Within HSE06 hybrid DFT, NbC (P-62m) is found to have an electronic DOS in a window of about ±0.4 eV centered on the Fermi energy of 0.388 states/eV per atom and a maximum zone-centre vibrational frequency of the computational cell of 810.4 cm-1.